Calculated properties

When cubic Ag₇Pb (space group #225) is calculated with SevenNet-0 (machine-learned potential), the unit cell volume is 621.2 Å³ and the number of formula units Z is 4.
When tetragonal spinel ZnV₂O₄ is calculated with DFT (PBE), the unit cell volume is 300.8 Å³ and the number of atoms in the cell is 28.
We ran rev-vdW-DF2 on trigonal TlSc₂PS₂ (space group #164) and found that its unit cell volume (Z = 1) is 128.5 Å³.
We ran DFT (r2SCAN) on lautite (CuAsS) (space group Pnma) and found that its unit cell volume (Z = 4) is 231.0 Å³ and its volume per atom is 19.25 Å³.
We ran DFT (PBEsol) on C15 SrAl₂ and found that its unit cell volume (Z = 8) is 552.1 Å³ and its volume per atom is 23.00 Å³.
We ran DFT (r2SCAN) on MgGeP2 (space group Fdd2) and found that its unit cell volume (Z = 8) is 703.5 Å³.
When omeiite (OsAs₂) is calculated with DFT (PBE), the unit cell volume (6 atoms) is 104.3 Å³.
When orthorhombic Mo₄Pt₃Ir (space group #35) is calculated with DFT (r2SCAN), the unit cell volume is 240.1 Å³ and the number of formula units Z is 2.
We ran DFT (PBEsol) on hexagonal Pt₂Si₃ (space group #194) and found that its unit cell volume is 158.0 Å³ and its number of atoms in the cell is 10.
When tetragonal CaCu₂O₂ (space group #141) is calculated with DFT (PBEsol), the unit cell volume (Z = 4) is 257.4 Å³.
When monoclinic BaSiF₆ (space group #10) is calculated with DFT (r2SCAN), the unit cell volume (Z = 1) is 109.8 Å³.
When monoclinic Ge₃(BF₄)F₅ (space group #14) is calculated with r2SCAN+rVV10, the unit cell volume is 723.3 Å³ and the number of atoms in the cell is 52.
When monoclinic TaSi₂CGe₂ (space group #8) is calculated with DFT (r2SCAN), the unit cell volume is 205.8 Å³, the number of atoms in the cell is 12 and the volume per atom is 17.15 Å³.
When CuHgInTe3 (space group P21) is calculated with hybrid DFT (HSE06), the unit cell volume is 770.6 Å³, the number of formula units Z is 4 and the volume per atom is 32.11 Å³.
When tetragonal Ge₃C (space group #115) is calculated with DFT (PBE), the unit cell volume (4 atoms) is 70.32 Å³ and the volume per atom is 17.58 Å³.
We ran r2SCAN+rVV10 on orthorhombic TlSO₂Br (space group #59) and found that its unit cell volume (Z = 2) is 226.2 Å³.
When HgAlW2O8 (space group C2/c) is calculated with PET-MAD-S 1.6 (machine-learned potential), the unit cell volume (48 atoms) is 556.8 Å³.
When cubic BaClI (space group #216) is calculated with DFT (PBEsol), the unit cell volume is 474.2 Å³ and the number of formula units Z is 4.
When rhombohedral ordered Al₀.₅Ga₀.₅N (space group #166) is calculated with DFT (PBEsol), the unit cell volume (hexagonal axes, 12 atoms) is 106.1 Å³.
We ran AM05 on tetragonal KSrSb (space group #129) and found that its unit cell volume (6 atoms) is 259.5 Å³ and its volume per atom is 43.25 Å³.
When orthorhombic ZrVSi₂ (space group #47) is calculated with DFT (PBE), the unit cell volume is 62.36 Å³, the number of atoms in the cell is 4 and the volume per atom is 15.59 Å³.
We ran DFT (PBEsol) on orthorhombic HfCu₆Ga₄Al₂ (space group #71) and found that its unit cell volume (Z = 2) is 355.2 Å³ and its volume per atom is 13.66 Å³.
We ran PBE+D3 on orthorhombic ZnGa₂Te₄ (space group #39) and found that its unit cell volume (28 atoms) is 848.6 Å³ and its volume per atom is 30.31 Å³.
We ran DFT (PBEsol) on orthorhombic CdZn₅Te₆ (space group #25) and found that its unit cell volume (12 atoms) is 346.5 Å³.
When Ba3Ge6O9N4 (space group P3) is calculated with DFT (r2SCAN), the unit cell volume is 343.4 Å³, the number of atoms in the cell is 22 and the volume per atom is 15.61 Å³.
We ran DFT (r2SCAN) on monoclinic CdZn₂SeTe₂ (space group #8) and found that its unit cell volume (12 atoms) is 342.0 Å³.
When orthorhombic WNb₂Al₉ (space group #69) is calculated with hybrid DFT (HSE06), the unit cell volume (48 atoms) is 739.3 Å³ and the volume per atom is 15.40 Å³.
We ran DFT (PBEsol) on trigonal HfMoC (space group #156) and found that its unit cell volume (3 atoms) is 41.52 Å³.
We ran DFT (r2SCAN) on monoclinic SrLiBiTe₃ (space group #11) and found that its unit cell volume is 399.1 Å³, its number of atoms in the cell is 12 and its volume per atom is 33.26 Å³.
We ran rVV10 on demicheleite-(Cl) (BiSCl) (space group #62) and found that its unit cell volume (Z = 4) is 316.6 Å³.
When cubic V₇Pt (space group #229) is calculated with DFT (LDA), the unit cell volume (Z = 2) is 203.2 Å³.
When tetragonal LaCoAl₆ (space group #123) is calculated with DFT (PBEsol), the unit cell volume (8 atoms) is 145.9 Å³.